DFT results

AgCoI4 in C2 by SOGGA11 -> magnetic moment 0.00 μB per formula unit
β-Mo₂N by r2SCANh -> magnetic moment 0.00 μB per formula unit